Q: What does PET-OMat-S+D3(BJ) (machine-learned potential) give for YInSc<sub>6</sub>N<sub>8</sub> [R3m, #160]?
A: The formation enthalpy is -1.80 eV per atom.

Q: What does SOGGA give for GaAlFe<sub>2</sub>Cr<sub>4</sub> [Pmmn, #59] (periodic 2/2 multilayer) (remark: doubtful: it includes the strain energy of another functional's geometry)?
A: The formation enthalpy is -0.11 eV per atom.

Task: estimate the r²SCAN+rVV10 result for PuTl<sub>3</sub>Sb<sub>2</sub>Se<sub>6</sub> [C2/m, #12].
Answer: formation enthalpy -0.72 eV per atom

Q: What does r2SCAN give for Sc<sub>2</sub>O<sub>3</sub> [R-3c, #167]?
A: The formation enthalpy is -3.82 eV per atom.
As measured, Sc2O3 (cubic, Ia-3) has a formation enthalpy of -1908.3 kJ/mol (298 K).

Q: What does LDA give for RuNiCu4 [P4/mmm]?
A: The formation enthalpy is 0.13 eV per atom.

Q: What does r2SCAN give for Na2PtS3 [C2/m]?
A: The formation enthalpy is -0.88 eV per atom.

Task: estimate the PBEsol result for Mg<sub>2</sub>Au<sub>4</sub>Y [I4/mmm, #139].
Answer: formation enthalpy -0.70 eV per atom

Q: What does r²SCAN+rVV10 give for a random solid solution of Zr<sub>x</sub>Mo<sub>1−x</sub>S<sub>2</sub> (x = 0.952) [P-3m1, #164]?
A: The formation enthalpy is -1.73 eV per atom.

Q: What does LDA give for La2MnFeO6 [R-3] (remark: doubtful: it includes the strain energy of another functional's geometry)?
A: The formation enthalpy is -2.69 eV per atom.

Task: estimate the r²SCAN+rVV10 result for EuOI [P4/nmm, #129].
Answer: formation enthalpy -2.54 eV per atom

Task: estimate the r2SCAN result for a random solid solution of Cr<sub>3</sub>Ge<sub>0.75</sub>Ir<sub>0.25</sub> [Pm-3n, #223].
Answer: formation enthalpy 0.01 eV per atom

Q: What does r2SCAN give for Ni<sub>12</sub>FeTi<sub>3</sub> [P4/mmm, #123]?
A: The formation enthalpy is -0.36 eV per atom.